* Cd1 Hf1 O6 Zn3 (R3m, rhombohedral): DFT (r2SCAN) cell volume V (hexagonal axes, Z = 3) 435.9 Å³
* Nb1 Re1 (Cmmm, orthorhombic): MS2 volume of the conventional unit cell (Z = 2) 64.14 Å³
* Ga1 In3 N4 (Pm, monoclinic): PET-OMat-S (machine-learned potential) volume of the conventional unit cell 119.5 Å³, number of formula units Z 1
* Zr2AlIn (Pmmm): HISS cell volume 81.87 Å³, number of atoms in the cell 4
* Ni2 Rh1 Ti3 (P4/mmm, tetragonal): SevenNet-l3i5 (machine-learned potential) volume of the unit cell 85.19 Å³, number of atoms in the cell 6
* B6 Sr1 Tc1 V1 (Imm2, orthorhombic): DFT (r2SCAN) unit cell volume (18 atoms) 182.7 Å³, volume per atom 10.15 Å³
* Ag1 Ba1 Te3 Y1 (Cmcm, orthorhombic): r²SCAN+rVV10 volume of the unit cell 769.2 Å³, number of formula units Z 4, volume per atom 32.05 Å³
* Hf1 Li2 P2 (P-3m1, trigonal): PET-MAD-S 1.6 (machine-learned potential) unit-cell volume (5 atoms) 83.66 Å³
* Hg4 S1 Se1 Te2 (I-42m, tetragonal): r²SCAN+rVV10 cell volume V 494.1 Å³, number of formula units Z 2
* Au2 Pt1 (I4/mmm, tetragonal): EAM (force field) volume of the conventional unit cell (Z = 2) 98.38 Å³
* Ga3 Nb5 (I4/mcm, tetragonal): HSE06+D3 unit cell volume (Z = 4) 511.0 Å³, volume per atom 15.97 Å³
* Cs1 N2 V1 (C2/c, monoclinic): r²SCAN+rVV10 volume of the unit cell 353.1 Å³, number of formula units Z 4, volume per atom 22.07 Å³
* O6 Se1 W1 (P4/mmm, tetragonal): MACE-MPA-0 (machine-learned potential) unit cell volume 108.9 Å³, number of formula units Z 1, volume per atom 13.61 Å³
* Tl₂Te (thallium(I) telluride) (C2/c, monoclinic): optB86b-vdW unit-cell volume 4405 Å³, number of atoms in the cell 132, volume per atom 33.37 Å³
* As1 P2 Sb1 (Cm, monoclinic): rVV10 unit-cell volume 627.7 Å³, number of atoms in the cell 24
* Ge2 P2 Sr3 (P2₁/m, monoclinic): r²SCAN+rVV10 conventional cell volume (Z = 2) 416.8 Å³